First-principles data

Compound, Symmetry, System, Theory, Result
Cu1 Ga2 Pd2 Y1, P3̄m1, -, DFT (r2SCAN), "DOS within ~0.2 eV of EF 0.429 states/eV per atom; direction-averaged Drude plasma frequency 5.803 eV; intraband plasma frequency ωp (E ∥ ab) 6.314 eV; Drude plasma frequency for light polarized along c 4.612 eV; bulk resistivity × MFP, directional mean 11.30 10⁻¹⁶ Ω m²; bulk resistivity × MFP, basal plane 9.734 10⁻¹⁶ Ω m²"
Ba2 O6 Sn1 Ti1, Fm3̄m, Sn-on-Ba antisite, hybrid DFT (HSE06), (+2/0) level relative to the valence band maximum 1.58 eV; (+2/0) level's depth below the conduction band minimum 2.90 eV
Pt4 Si3 Zn1, Pm, -, DFT (r2SCAN), E_form -0.7 eV per atom
Cd3 Te5 Zn2, R3m, uniaxial [112̄0] strain of +3%, hybrid DFT (HSE06), V/N 33 Å³/atom
Y2Sc, C2/m, -, DFT (r2SCAN), elastic tensor component C44 30.0 GPa; elastic tensor component C55 28.6 GPa; elastic tensor component C66 29.2 GPa; elastic tensor component C15 -3.6 GPa; elastic tensor component C25 8.9 GPa; elastic tensor component C35 1.1 GPa
Ag4 Ca1 Sr3, Pm, -, DFT (r2SCAN), mean atoms-in-molecules (AIM) basin volume for Sr 23.0 Å3; mean atoms-in-molecules (AIM) basin volume for Ca 17.4 Å3; mean atoms-in-molecules (AIM) basin volume for Ag 39.1 Å3
I2 K2 O1 Rb2, I4/mmm, -, r²SCAN+rVV10, principal EFG component Vzz at the Rb site -8.08 ×10²¹ V/m²; electric field gradient asymmetry η at the rubidium nucleus 0.00; absolute value of the nuclear quadrupole coupling constant of rubidium 26.1 MHz; highest-frequency Rb NQR line 13.0 MHz; principal EFG component Vzz at the K site -8.11 ×10²¹ V/m²; electric field gradient asymmetry η at the potassium nucleus 0.08
CoO2, C2/m, -, r²SCAN+U+rVV10, elastic tensor component C46 4.1 GPa